At the r2SCAN+rVV10 with HSE06 band edges level, the chlorine vacancy in Rb$_{2}$SeI$_{2}$Cl$_{4}$ (I4/m) (Δμ from equilibrium with the host's decomposition products) shows a defect formation energy of the +1 charge state for E$_{F}$ at the valence band edge of -0.10 eV, a defect formation energy of the 0 charge state for E$_{F}$ at the valence band edge of 0.73 eV and a defect formation energy of the -1 charge state for E$_{F}$ at the valence band edge of 2.12 eV.

At the DFT-LDA level, hexagonal MgB$_{2}$ shows an average DOS within approximately ±0.2 eV of the Fermi level of 0.233 states/eV per atom and a mean Fermi velocity ⟨v$_{F}$⟩ of 8.443 10⁵ m/s.

At the r2SCAN meta-GGA level, Ca$_{3}$NiGe$_{3}$ (C2/m) shows a second-order elastic constant C$_{46}$ of 10.0 GPa.

According to r2SCAN+U, ilmenite-type MnTiO$_{3}$ has a calculated energy band gap of 2.64 eV.

According to r2SCAN+rVV10, HgInUCl$_{6}$ (P$\bar{3}$1c) has a number of electrons in occupied 5d states per Hg atom of 10, an occupied Hg 5d band center relative to the valence band maximum of -4.26 eV, a number of electrons in occupied 5s states per In atom of 1.9, an occupied In 5s band center relative to the valence band maximum of -2.52 eV, a number of electrons in occupied 5p states per In atom of 0.6 and a number of electrons in occupied 6d states per U atom of 2.4.

At the r2SCAN+rVV10 level, LiInSeS (Pna2$_{1}$) shows a calculated E$_{g}$ (direct) of 2.41 eV.

At the r2SCAN+U level, CaNi$_{2}$O$_{3}$(O$_{2}$) (Pmmn) shows an energy above the convex hull of 124 meV/atom and a calculated density of 3.84 g/cm³.

At the r2SCAN+U level, CoIn$_{2}$SnO$_{6}$ (R3) (temp. 300 K) shows a κ$_{ph}$ of 9.7 W/(m K), an isotopically pure lattice thermal conductivity of 9.8 W/(m K), a κ$_{lat}$ (grain size 100 nm) of 5.3 W/(m K), a phonon thermal diffusivity of 3.6 mm²/s, a volumetric specific heat at constant volume of 2.71 MJ/(m³ K) and an anharmonic phonon line width in % of frequency (heat-capacity-weighted average) of 1.8.